First-principles data

Al<sub>3</sub>MoRu<sub>4</sub> [P4/mmm] was studied in mTASK, where its electronic density of states near the Fermi level (within about 0.2 eV) equals 0.300 states/eV per atom.
RuPdSi [F-43m] was studied in LDA (VWN), where its electronic density of states near the Fermi level (within about 0.2 eV) equals 0.688 states/eV per atom and its mean magnitude of the group velocity on the Fermi surface equals 5.166 10⁵ m/s.
Within optB86b-vdW, Al<sub>4</sub>CuPtSc<sub>2</sub> [Amm2] is found to have an electronic density of states near the Fermi level (within about 0.2 eV) of 0.311 states/eV per atom.
AuCuF<sub>6</sub>K<sub>2</sub> [I4/mmm] was studied in DFT-LDA, where its electronic density of states near the Fermi level (within about 0.2 eV) equals 0.211 states/eV per atom.
Within HSE12s, Al4Co5 [I4/mmm] (on the lattice of Fe4Co5) is found to have an electronic density of states near the Fermi level (within about 0.2 eV) of 0.226 states/eV per atom and a max. atomic spin moment m<sub>s</sub> of 1.921 μB.
Ag<sub>3</sub>Re<sub>5</sub> [Cmm2] (on the lattice of Nb5Ag3) was studied in DFT (PBEsol), where its electronic density of states near the Fermi level (within about 0.2 eV) equals 0.992 states/eV per atom.
Within DFT (PBEsol), Ga3NPAs [P3m1] (at 5 GPa) is found to have an electronic density of states near the Fermi level (within about 0.2 eV) of 0.084 states/eV per atom, a Drude plasma energy ħω_p averaged over directions of 1.619 eV, an intraband plasma energy for polarisation parallel to the basal plane of 1.793 eV, an orientation-averaged ρλ product of 89.98 10⁻¹⁶ Ω m² and a ρλ perpendicular to the c-axis of 75.49 10⁻¹⁶ Ω m².
the Au<sub>4</sub>GaHf (100) surface [Cmmm] (9.8 Å film) was studied in HSE12s, where its electronic density of states near the Fermi level (within about 0.2 eV) equals 0.357 states/eV per atom.
Within r²SCAN+SOC, EuMn2Sb2 [P-3m1] (remark: not the ground state) is found to have an electronic density of states near the Fermi level (within about 0.2 eV) of 1.096 states/eV per atom, a max. atomic spin moment m<sub>s</sub> of 6.523 μB and a maximum on-site orbital magnetic moment (absolute value) of 0.292 μB.
Zr2VCu3 [P4/mmm] was studied in DFT-LDA, where its electronic density of states near the Fermi level (within about 0.2 eV) equals 1.127 states/eV per atom.
TaZr<sub>5</sub> [P-62m] was studied in OFR2, where its electronic density of states near the Fermi level (within about 0.2 eV) equals 1.290 states/eV per atom.
Within MGGAC, MoN [Pnma] (-2.4% uniaxial strain along [001]) is found to have an electronic density of states near the Fermi level (within about 0.2 eV) of 0.372 states/eV per atom.